{"compound": "Bi2SnNa3", "space_group": "Pmma", "method": "r²SCAN+rVV10", "net magnetisation per formula unit [μB]": 0.00}
{"compound": "AsPO5", "space_group": "P212121", "method": "HSE06", "net magnetisation per formula unit [μB]": 0.00}
{"compound": "Sb7Te", "space_group": "R3m", "method": "r²SCAN+rVV10", "net magnetisation per formula unit [μB]": 0.00}
{"compound": "Co2Ge", "space_group": "Pnma", "method": "r2SCAN", "remark": "the magnetic order is undecided", "net magnetisation per formula unit [μB]": 1.7}
{"compound": "GaNi3Ho3", "space_group": "Cmcm", "method": "r2SCAN", "remark": "4f moments left out", "net magnetisation per formula unit [μB]": 0.00}
{"compound": "AuMnK2Br6", "space_group": "I4/m", "method": "r²SCAN+U+rVV10", "net magnetisation per formula unit [μB]": 4.0}
{"compound": "C24H24CuN6O8S2", "space_group": "P-1", "method": "r²SCAN+rVV10", "net magnetisation per formula unit [μB]": 1.00}
{"compound": "Al2Fe3La", "space_group": "Cmmm", "method": "r2SCAN", "net magnetisation per formula unit [μB]": 7.45}
{"compound": "La2NSe", "space_group": "R-3m", "method": "r2SCAN", "net magnetisation per formula unit [μB]": 0.00}
{"compound": "Mo13UP9", "space_group": "P-6m2", "method": "r2SCAN", "remark": "the magnetic order is undecided", "net magnetisation per formula unit [μB]": 1.92}
{"compound": "HfLiS2", "space_group": "R3m", "method": "PBEsol", "net magnetisation per formula unit [μB]": 0.00}
{"compound": "SnGeS2", "space_group": "P2/m", "method": "rev-vdW-DF2", "net magnetisation per formula unit [μB]": 0.00}
{"compound": "AlRuReSi2", "space_group": "P3m1", "method": "r2SCAN", "net magnetisation per formula unit [μB]": 0.00}
{"compound": "CoSr2BaSi2O8", "space_group": "P-3m1", "method": "CAM-B3LYP", "remark": "another spin order may be lower", "net magnetisation per formula unit [μB]": 3.00}
{"compound": "MoMnSe4", "space_group": "C2/m", "method": "LDA", "remark": "another spin order may be lower", "net magnetisation per formula unit [μB]": 2.12}
{"compound": "ZrDy2S4", "space_group": "Cmmm", "method": "PBEsol", "remark": "4f moments left out", "net magnetisation per formula unit [μB]": 0.00}